Formula; Method; Interface energy E_int [J m-2]
ZrCu5 on top of ZnO(0001); r²SCAN; -0.73